Simulation summary

1. SmIr2B (space group P6222): GGA-PBE conventional cell volume 196.0 Å³, number of formula units Z 3
2. RbAgC2 (space group P4/mmm): AM05 conventional cell volume (Z = 1) 108.8 Å³
3. CoNiGeSi (space group P2_1, No. 4): PET-OMat-S (machine-learned potential) conventional cell volume 95.61 Å³, number of atoms in the cell 8, volume per atom 11.95 Å³
4. cubic SrZrO3: GGA-PBE conventional cell volume 72.75 Å³, number of atoms in the cell 5
5. Cs3Ni2F7 (space group Cmmm, No. 65): r2SCAN+U conventional cell volume 432.7 Å³, number of atoms in the cell 24, volume per atom 18.03 Å³
6. BaSr2CdFe2O6 (space group Cm, No. 8): vdW-DF-cx conventional cell volume (Z = 2) 349.0 Å³
7. BaPt2Cu2 (space group I4/mmm, No. 139): optPBE-vdW conventional cell volume (Z = 2) 206.2 Å³
8. SrAuP (space group P6_3/mmc, No. 194): r2SCAN+rVV10 conventional cell volume (Z = 2) 136.6 Å³, volume per atom 22.76 Å³
9. WPtNi2 (space group I-4m2): r2SCAN+rVV10 conventional cell volume 101.9 Å³, number of formula units Z 2
10. CdHSBr (space group P63mc): HSE06+D3 conventional cell volume 168.6 Å³, number of atoms in the cell 8, volume per atom 21.08 Å³
11. Co4Pt2TiNiAl8 (space group Imm2, No. 44): GGA-PBE conventional cell volume (Z = 2) 420.2 Å³
12. Cr5C2Se (space group P-1, No. 2): r2SCAN meta-GGA conventional cell volume (Z = 4) 394.6 Å³
13. HgAl2S4 (space group Fd-3m): r2SCAN meta-GGA conventional cell volume 1096 Å³, number of formula units Z 8, volume per atom 19.58 Å³
14. WNb2S3Se3 (space group P3m1, No. 156): r2SCAN+D3(BJ) conventional cell volume 180.4 Å³, number of atoms in the cell 9
15. B3 BeS: PET-OMAD-S (machine-learned potential) conventional cell volume 113.3 Å³, number of formula units Z 4
16. ordered Ge0.75Si0.25S2 (space group C2, No. 5): optB86b-vdW conventional cell volume (48 atoms) 1163 Å³
17. Cs2Mn3SiF12 (space group R-3m): PBE+U conventional cell volume (hexagonal axes, 54 atoms) 922.3 Å³
18. GeSiCSn (space group Pmm2, No. 25): GGA-PBEsol conventional cell volume 71.79 Å³, number of formula units Z 1
19. zinc-blende AlP (space group F-43m, No. 216): LAK conventional cell volume (8 atoms) 166.1 Å³
20. beta-Ga2O3: r2SCAN meta-GGA conventional cell volume 210.0 Å³, number of formula units Z 4
21. TiSe (space group P-6m2, No. 187): PET-OMAD-S (machine-learned potential) conventional cell volume (2 atoms) 32.94 Å³
22. Hf2SiGeO8 (space group P2/m, No. 10): SevenNet-0 (machine-learned potential) conventional cell volume 128.9 Å³, number of formula units Z 1
23. LaSm3N4 (space group Pm-3m, No. 221): GGA-PBEsol conventional cell volume 128.8 Å³, number of formula units Z 1, volume per atom 16.10 Å³
24. Ca4Ru8B7 (space group Pm, No. 6): r2SCAN meta-GGA conventional cell volume 259.5 Å³, number of atoms in the cell 19
25. FePd2Cd (space group P4/mmm, No. 123): r2SCAN meta-GGA conventional cell volume 62.08 Å³, number of atoms in the cell 4
26. Ag2Cu (space group P6_3/mmc, No. 194): PET-OMAD-S (machine-learned potential) conventional cell volume (Z = 2) 90.04 Å³
27. CuTe5 (space group P-3m1, No. 164): rev-vdW-DF2 conventional cell volume (6 atoms) 165.6 Å³
28. Ba3Hf2ZrO9 (space group P-3m1, No. 164): PW91 conventional cell volume 223.9 Å³, number of formula units Z 1, volume per atom 14.92 Å³
29. Lu3FeB7 (space group Cmcm, No. 63): GGA-PBE conventional cell volume (44 atoms) 469.0 Å³
30. FeNi3Al (space group C2/m, No. 12): r2SCAN meta-GGA conventional cell volume (20 atoms) 225.4 Å³, volume per atom 11.27 Å³
31. K2AgSbF6 (space group Fm-3m, No. 225): r2SCAN meta-GGA conventional cell volume 743.9 Å³, number of formula units Z 4, volume per atom 18.60 Å³
32. L12 FePd3: BEEF-vdW conventional cell volume 60.44 Å³, number of formula units Z 1, volume per atom 15.11 Å³